Computed values

r²SCAN + SOC gives p-type carriers in monoclinic Mg1 O4 W1 (P2/c, No. 13) a thermopower at 900 K for a doping level of 1e+18 cm⁻³ of 824 uV/K, a thermopower at 900 K for a doping level of 1e+19 cm⁻³ of 625 uV/K, a thermopower at 900 K for a doping level of 1e+20 cm⁻³ of 428 uV/K and a thermopower at 900 K for a doping level of 1e+21 cm⁻³ of 240 uV/K. Experiment gives B2O3 (P3121) a formation enthalpy of -1272.8 kJ/mol (α (hexagonal), single crystal). PBEsol+D3(BJ) predicts that B2O3-I (started as P3121) has a formation enthalpy of -2.50 eV atom⁻¹.